Calculated properties

We ran r2SCAN+U on Mg3Cr3O8 (#166) and found that its bulk elastic modulus is 178 GPa.

We ran r2SCAN on Ti5MoRu4 (P4/mmm) and found that its lattice constant a is 3.074 Å, its c is 15.54 Å, its density is 8.363 g/cc, its mean distance to the closest neighbouring atom is 2.661 Å and its shortest interatomic distance is 2.641 Å.

When a SrCu2Sn(11-20) slab (#166) (film thickness 8.9 Å) is calculated with PBEsol, the surface energy γ is 0.93 J/m².

We ran r2SCAN+rVV10 on C6H8CdCl2N2 (P21/m) and found that its shear modulus G is 6.2 GPa, its E is 16.6 GPa, its Poisson's ratio ν is 0.34, its density is 2.24 g/cc, its inverse volume compressibility is 15.6 GPa and its Ranganathan–Ostoja-Starzewski anisotropy index is 2.6.

When CrWF6 (#148) is calculated with r2SCAN+U shifted to the HSE06 gap, the static index of refraction (electronic only) is 1.68, the high-frequency dielectric constant ε_∞ is 2.83, the n(589 nm) is 1.73, the long-wavelength Δn is 0.024, the Δn at 589 nm is 0.033 and the optical absorption edge at 1 μm⁻¹ (direct transitions only) is 3.32 eV.

When the In-S pair (InGe–SGe) in germanium is calculated with HSE06 (remark: a level of In_Ge–S_Ge(-1) may be missing), the binding energy E_b (isolated defects minus complex) for In_Ge′ + S_Ge× → (In_Ge–S_Ge)′ is 0.78 eV.

We ran MACE-MPA-0 (machine-learned potential) on Pt2Ni (#63) and found that its formation energy is -0.07 eV per atom.

When a La substitutional on Ba (LaBa) in BaAu2In (#166) (substituted fraction x = 1/8) is calculated with r2SCAN, the D(E) averaged from about 0.4 eV below to about 0.4 eV above E_F is 0.563 states/eV per atom.

When Cs2K3NpO6 (#12) is calculated with r2SCAN, the cesium electric field gradient (V_zz) is 18.5 ×10²¹ V/m², the (V_xx − V_yy)/V_zz at the Cs site is 0.29, the magnitude of the Cs quadrupole coupling constant is 1.53 MHz, the highest ν_NQR(Cs) is 0.326 MHz, the neptunium electric field gradient (V_zz) is -7.05 ×10²¹ V/m² and the (V_xx − V_yy)/V_zz at the Np site is 0.32.

We ran r2SCAN+rVV10 on Ba2Sr5Bi3P2 (#139) and found that its shear modulus G is 17.9 GPa, its E is 45.0 GPa, its Poisson's ratio ν is 0.25, its density is 4.90 g/cc, its inverse volume compressibility is 30.6 GPa and its Ranganathan–Ostoja-Starzewski anisotropy index is 1.1.

When Zr2TiRh5 (#55) is calculated with r2SCAN, the interband part of Im ε(ω) at a photon energy of 3 eV is 22 and the interband part of Im ε(ω) at a photon energy of 5 eV is 15.

We ran PBEsol on silica (#14) (remark: doubtful: it relaxed to a cell whose proportions differ from the given one's by over 8%) and found that its directionally averaged hole effective mass (harmonic mean) is 2.893 m₀.

When Hf2NiPtCu2Al2 (#115) is calculated with r2SCAN (remark: metallic, and in good metals electrons carry most of the heat), the B/G is 3.80, the longitudinal sound velocity is 4.53 km/s, the transverse acoustic velocity is 2.00 km/s, the mean sound speed is 2.26 km/s, the θ_Debye is 273 K and the κ_min is 0.78 W/m-K.

When Cu2MgO4 (#141) is calculated with r2SCAN, the Cu 3d electron count per atom (filled states) is 9.0, the mean energy of the filled copper 3d states measured from the valence band edge is -2.94 eV, the O 2p electron count per atom (filled states) is 5.1 and the mean energy of the filled oxygen 2p states measured from the valence band edge is -3.02 eV.

When La2Ni4InSn3 (#115) is calculated with r2SCAN, the resistivity–mean free path product along the worst axis is 24.2 ×10⁻¹⁶ Ω m².

When I-42d AgAlS2(110) grown on R-3m BaGeF6(11-20) is calculated with r2SCAN+rVV10, the ideal work of separation is 0.28 J/m², the shortest interatomic distance across the interface is 1.85 Å and the interface dipole is 1.20 eV.

We ran HSE06 on indium antimonate (#216) and found that its density is 2.866 g/cc, its mean distance to the closest neighbouring atom is 1.866 Å, its lattice constant a is 8.865 Å and its avg. NN distance at the Sb site (4 neighbors) is 1.839 Å. In the lab, InSbO4 (monoclinic) shows a density of 6.89 g/cm³.

When a Zn substitutional on Al (ZnAl) (5-fold site) in LaCoAl6 (#123) (substituted fraction x = 1/24) is calculated with SCAN+rVV10, the D(E) averaged from about 0.4 eV below to about 0.4 eV above E_F is 0.379 states/eV per atom.

When Mg vacancy in Ag2MgSiS4 (I-4) is calculated with HSE06 (remark: further charges may be stable), the transition level (2+/0) below E_c is 2.64 eV, the acceptor level (0/1−) above E_v is 0.83 eV, the acceptor level (0/1−) below E_c is 2.10 eV, the double acceptor level (1−/2−) above E_v is 0.93 eV and the double acceptor level (1−/2−) below E_c is 2.00 eV.

When P6_3/mmc Ho(0001) grown on Fm-3m SrSe(100) is calculated with r2SCAN+rVV10 (remark: this method failed a lab check: work of separation), the ideal work of separation is 0.87 J/m².

When Y4Ni3C5 (C2/m) is calculated with r2SCAN, the free-carrier plasma energy without interband screening is 2.30 eV, the unscreened plasma energy (minimum over polarisation directions) is 1.59 eV, the lowest plasmon excitation energy is 14.14 eV, the solar absorptance of an opaque sample is 51 %, the daylight transmission at 10 nm thickness is 42 % and the width of the hyperbolic region is 0.00 eV.

We ran r2SCAN+U+rVV10 on MnInF3 (P-1) and found that its antiferromagnetic transition temperature is 17 K, its magnetic transition temperature from mean-field theory (MFT) is 33 K, its Curie-Weiss temperature θ_CW is -17 K, its magnon bandwidth is 4.2 meV, its max. magnon speed is 1.6 km/s and its min. magnon speed is 0.34 km/s.

We ran HSE06 on a Se substitutional on P (SeP) in RuP3 (#2) (crystallographic site 2i, (x, y, z) = (0.18, 0.05, 0.94)) (remark: further charges may be stable) and found that its donor level (1+/0) above E_v is 1.91 eV and its donor level (1+/0) below E_c is 0.02 eV.

When LaNiBN (#129) is calculated with r2SCAN, the volume-specific absorption cross-section σ_abs/V of a small sphere in H₂O (400–700 nm) is 18 μm²/μm³ and the volume-specific absorption cross-section σ_abs/V of a small sphere in H₂O (700–1350 nm) is 15 μm²/μm³.

When InGeF7 (#4) is calculated with r2SCAN, the static dielectric constant is 7.7.

We ran r2SCAN on Zr2MoGa (P4/mmm) and found that its formation energy is -0.37 eV per atom.

When Ag2HgSiS4 (I-42m) is calculated with r2SCAN, the Ag root mean square displacement (1D RMSD) at 0 K is 0.058 Å, the Hg root mean square displacement (1D RMSD) at 0 K is 0.048 Å, the Si root mean square displacement (1D RMSD) at 0 K is 0.049 Å and the S root mean square displacement (1D RMSD) at 0 K is 0.054 Å.

When CsHgF6 (C2/m) is calculated with HSE06, the theoretical minimum direct energy gap is 1.71 eV and the theoretical band-gap energy (incl. SOC) is 1.62 eV.

We ran r2SCAN on HfTcSn (#139) and found that its magnitude of the Tc quadrupole coupling constant is 25.8 MHz, its highest ν_NQR(Tc) is 3.97 MHz, its tin electric field gradient (V_zz) is -4.65 ×10²¹ V/m² and its (V_xx − V_yy)/V_zz at the Sn site is 0.00.

We ran r2SCAN on Ag5Sb (#38) and found that its volume per atom is 19.0 Å3/atom.

When Zr2FeCo6 (#12) is calculated with r2SCAN, the average Bader volume per Zr atom is 13.3 Å³, the average Bader volume per Fe atom is 12.2 Å³ and the average Bader volume per Co atom is 13.4 Å³.

When Ba5ZnAl5 (#187) is calculated with r2SCAN (remark: metallic, and in good metals electrons carry most of the heat), the B/G is 1.54, the longitudinal sound velocity is 3.51 km/s, the transverse acoustic velocity is 2.07 km/s, the mean sound speed is 2.29 km/s, the θ_Debye is 214 K and the κ_min is 0.42 W/m-K.